Simulation summary

Crystal; Space group; Case; Functional; Remark; Zero phonon line (electron capture at charge 0) [eV]; Relaxation energy (electron capture at charge 0) [eV]; Mean phonon energy (electron capture at charge 0) [meV]; Lower bound on the Huang Rhys factor (electron capture at charge 0); Emission peak if radiative (electron capture at charge 0) [eV]
K4Er3ScO8; R-3m; N on O's site, site 18h at 0.16 0.84 0.56; r²SCAN with HSE06 band edges; further charges may be stable; 3.14; 1.16; 48; 24.3; 1.98